First-principles data

r²SCAN+U run on tetragonal SrNi2(AsO4)2 (space group I41cd, tetragonal) finished: unit-cell volume (Z = 8) = 1217 Å³, volume per atom = 11.70 Å³
PBEsol run on tetragonal BaNiPF (space group P4/nmm, tetragonal) finished: unit-cell volume = 145.1 Å³, number of atoms in the cell = 8
PET-OMat-S (machine-learned potential) run on orthorhombic Ce4AuPdCu2 (space group Pmmm, orthorhombic) finished: unit-cell volume (Z = 1) = 171.4 Å³
r²SCAN+U run on triclinic Sm4Fe3TiO12 (space group P-1, triclinic) finished: unit-cell volume = 236.4 Å³, number of atoms in the cell = 20
r2SCAN run on tetragonal NbAlC (space group P4/nmm, tetragonal) finished: unit-cell volume (Z = 2) = 78.41 Å³, volume per atom = 13.07 Å³
r²SCAN+D4 run on hexagonal NaAgF2 (space group P63/mmc, hexagonal) finished: unit-cell volume = 104.5 Å³, number of formula units Z = 2
r2SCAN run on UFe2SiC (space group Cmcm) finished: unit-cell volume (20 atoms) = 272.4 Å³
r2SCAN run on CaAg2WS4 (space group P-1) finished: unit-cell volume (Z = 8) = 1335 Å³